{"formula": "monoclinic La₂AgAu intermetallic", "sg": "#11", "xc": "r2SCAN meta-GGA", "reflectivity for light of wavelength 450 nm [%]": 46, "reflectivity for light of wavelength 550 nm [%]": 59, "reflectivity for light of wavelength 633 nm [%]": 62, "reflectivity for light of wavelength 650 nm [%]": 63}
{"formula": "HfCuGaGe", "sg": "P4/nmm", "xc": "r2SCAN meta-GGA", "Hf 5d projected DOS at the Fermi level (states/eV per Hf atom)": 0.84, "Cu 3d projected DOS at the Fermi level (states/eV per Cu atom)": 0.13, "Ga 4s projected DOS at the Fermi level (states/eV per Ga atom)": 0.032, "Ga 4p projected DOS at the Fermi level (states/eV per Ga atom)": 0.34, "Ge 4s projected DOS at the Fermi level (states/eV per Ge atom)": 0.031, "Ge 4p projected DOS at the Fermi level (states/eV per Ge atom)": 0.17}
{"formula": "cubic potassium lead oxide K₂Pb₂O₃", "sg": "#199", "xc": "r2SCAN+SOC", "Seebeck coefficient at zero doping and 900 K with 1/τ(E) ∝ DOS(E) [uV/K]": 440}
{"formula": "trigonal iron gallium iridium oxide FeGaIrO₆", "sg": "#163", "xc": "r2SCAN+U", "formation energy from the elements [eV per atom]": -1.4}
{"formula": "tetragonal Zr₂TiSn intermetallic", "sg": "#123", "xc": "r2SCAN meta-GGA", "tin 5p occupation number per atom": 3.2, "mean energy of the filled tin 5p states measured from the Fermi level [eV]": -3.00}
{"formula": "Li2Sn2Se3", "sg": "C2/c", "case": "temperature: 300", "xc": "Boltzmann equation in the hybrid HSE06", "average lattice thermal conductivity at 300 K (HSE06) [W/mK]": 0.854, "lowest directional lattice thermal conductivity at 300 K from the Boltzmann transport equation with HSE06 [W/mK]": 0.70, "HSE06 Boltzmann-transport lattice thermal conductivity anisotropy (highest/lowest direction) at 300 K": 1.47, "HSE06 mean relative line width of the phonon modes at 300 K from the Peierls-Boltzmann equation [%]": 5.55, "fractional contribution of the wave-like channel to κ_ph at T = 300 K (BTE, HSE06 force constants) [%]": 20.53}
{"formula": "hexagonal Ba₃BO₃As", "sg": "#194", "case": "Si substitutional on B", "xc": "r2SCAN with HSE06 band edges", "number of unpaired electrons (q = +1)": 0.00, "number of unpaired electrons (q = 0)": 1, "number of unpaired electrons (q = -1)": 0.00}
{"formula": "pyrochlore indium disilicate", "case": "+5.4% [001]/[110] shear strain", "xc": "GGA-PBEsol", "strain energy per atom [meV/atom]": 7.319, "shear stress σ_s [GPa]": 4.552}
{"formula": "cuprite copper(I) oxide", "case": "N substitutional on O, Δμ at the growth limit of lowest defect ΔH_f", "xc": "r2SCAN with HSE06 band edges", "defect formation energy of the 0 charge state for E_F at the valence band edge [eV]": 2.96, "defect formation energy of the -1 charge state for E_F at the valence band edge [eV]": 3.21}
{"formula": "orthorhombic Mg₅TiAu₆ intermetallic", "sg": "#71", "xc": "r2SCAN meta-GGA", "Ti 3d projected DOS at the Fermi level (states/eV per Ti atom)": 2.01, "Au 5d projected DOS at the Fermi level (states/eV per Au atom)": 0.073}
{"formula": "tetragonal Zn₃P₂S₈", "sg": "#118", "case": "negative charge carriers (e⁻)", "xc": "r2SCAN+SOC", "Seebeck coefficient α for a doping density of 1e+18/cm³ at 300 K [uV/K]": -529, "Seebeck coefficient α for a doping density of 1e+19/cm³ at 300 K [uV/K]": -333, "Seebeck coefficient α for a doping density of 1e+20/cm³ at 300 K [uV/K]": -151}
{"formula": "trigonal europia (Eu₂O₃)", "sg": "#164", "case": "constrained to the Lu₂O₃ lattice", "xc": "GGA-PBEsol", "average nearest-neighbor distance [Å]": 2.227, "Eu-site bond length averaged over the 7 nearest neighbours [Å]": 2.316}